Mo1 Nb1 Si1 (space group Ima2) was studied in PET-MAD-S 1.6 (machine-learned potential) (remark: without LO-TO splitting), where its maximum zone-center phonon frequency (no LO-TO splitting) equals 418 cm⁻¹.
Fe2Te3O12 (space group P21/c) was studied in r2SCAN meta-GGA (remark: not the ground state; without LO-TO splitting), where its maximum zone-center phonon frequency (no LO-TO splitting) equals 898 cm⁻¹.
Within PET-OMAD-S (machine-learned potential), As1 Au1 Ca1 (space group P-62m) (remark: without LO-TO splitting) is found to have a maximum zone-center phonon frequency (no LO-TO splitting) of 227 cm⁻¹.
TlClO4 (thallium(I) perchlorate) (space group Pnma) was studied in r2SCAN meta-GGA (remark: without LO-TO splitting), where its maximum zone-center phonon frequency (no LO-TO splitting) equals 1169 cm⁻¹.